Simulation summary

| Formula | Symmetry | System | Method | Remark | Result |
|---|---|---|---|---|---|
| NdTm3S6 | P21/m | interstitial Ag | r2SCAN, against HSE06's band edges | 4f levels left out | deepest defect energy level (above the VBM or below the CBM, whichever is closer) 0.14 eV |
| lanthanum yttrium oxide (La3YO6) | R-3, #148 | calcium-on-lanthanum substitution | r2SCAN, against HSE06's band edges | - | deepest defect energy level (above the VBM or below the CBM, whichever is closer) 0.88 eV; acceptor level position above Ev 0.88 eV |
| tetragonal As2O5 | - | germanium-on-arsenic substitution | r2SCAN, against HSE06's band edges | - | deepest defect energy level (above the VBM or below the CBM, whichever is closer) 1.56 eV; dopant acceptor ionization energy EA − EV 1.56 eV |
| rock-salt BaO | Fm-3m, #225 | nickel interstitial | r2SCAN, against HSE06's band edges | - | deepest defect energy level (above the VBM or below the CBM, whichever is closer) 1.50 eV |
| beta-NaFeO2-type ZnGeN2 | - | magnesium interstitial | a hydrogen-like model (on r2SCAN's band mass) | a hydrogen-like estimate | deepest defect energy level (above the VBM or below the CBM, whichever is closer) 0.11 eV |